With r2SCAN, we obtain for lanthanum platinum oxide (La4PtO7) (space group C2/m) a cell volume V of 373.4 Å³ and a number of formula units Z of 2.
With PBEsol, we obtain for Ni2CuSn (space group Fm-3m) a unit cell volume of 205.0 Å³, a number of atoms in the cell of 16 and a volume per atom of 12.81 Å³.
With LDA, we obtain for Mn2Fe4HgGe (space group R-3m) (remark: not the ground state; doubtful) a volume of the unit cell (hexagonal axes) of 276.4 Å³ and a number of atoms in the cell of 24.
With LDA, we obtain for tin iodide (SnI3) (space group C2/m) a unit cell volume (Z = 4) of 702.2 Å³.